Q: What does DFT-r2SCAN give for InGa6P5As2 in R3m?
A: The cell volume V (hexagonal axes, 42 atoms) is 911.1 Å³.

Q: What does PET-MAD-S 1.6 (machine-learned potential) give for the Ag-Al compound Ag5Al4 in I4/mmm, #139?
A: The cell volume V (18 atoms) is 296.3 Å³.

Task: estimate the DFT-r2SCAN result for cubic TiP2O7 in Pa-3, #205.
Answer: cell volume V (Z = 4) 539.6 Å³

Task: estimate the DFT-PBEsol result for the V-Sn compound VSn in P6/mmm, #191.
Answer: cell volume V (Z = 3) 115.6 Å³

Q: What does DFT-r2SCAN give for Mn2GaSi (manganese gallium silicide) in Immm, #71 (remark: doubtful)?
A: The cell volume V is 100.6 Å³ and the number of atoms in the cell is 8.

Q: What does DFT-r2SCAN give for Hf2TiRuN4 (hafnium titanium ruthenium nitride) in P2/m, #10?
A: The cell volume V is 85.60 Å³, the number of atoms in the cell is 8 and the volume per atom is 10.70 Å³.

Task: estimate the rVV10 result for Ti4S3Se3Te2 in P3m1, #156.
Answer: cell volume V (12 atoms) 277.9 Å³

Task: estimate the DFT-r2SCAN result for MgZn2O3 (magnesium zinc oxide) in Cm, #8.
Answer: cell volume V 284.3 Å³ and number of atoms in the cell 24

Q: What does r²SCAN-L give for TiPt8 in I4/mmm?
A: The cell volume V (18 atoms) is 279.4 Å³.

Q: What does DFT-PBE give for GaSnAsS in R3m?
A: The cell volume V (hexagonal axes, Z = 3) is 306.4 Å³.

Q: What does CHGNet 0.3.0 (machine-learned potential) give for the La-Al compound LaAl4 in I4/mmm, #139?
A: The cell volume V is 212.4 Å³, the number of formula units Z is 2 and the volume per atom is 21.24 Å³.

Task: estimate the r²SCAN+D3(BJ)-ATM result for the Sn-Ag-In-Bi compound SnAg2InBi in P3m1, #156.
Answer: cell volume V (10 atoms) 250.6 Å³

Task: estimate the DFT-r2SCAN result for YbB12 (ytterbium boride) in Fm-3m, #225.
Answer: cell volume V (52 atoms) 416.0 Å³

Task: estimate the DFT-PBEsol result for SrCaPb2O6 (strontium calcium lead oxide) in I-42m, #121.
Answer: cell volume V 287.4 Å³ and number of formula units Z 2

Task: estimate the DFT-r2SCAN result for HfTa2Si6 (hafnium tantalum silicide) in C222, #21.
Answer: cell volume V 268.0 Å³ and number of formula units Z 2

Task: estimate the DFT-PBEsol result for Ga5Sb3Se3 in Pmm2, #25.
Answer: cell volume V 304.9 Å³ and number of atoms in the cell 11